First-principles data

GaZnCaSr [Amm2] by AM05 => unit cell volume 221.6 Å³, number of formula units Z 2, volume per atom 27.70 Å³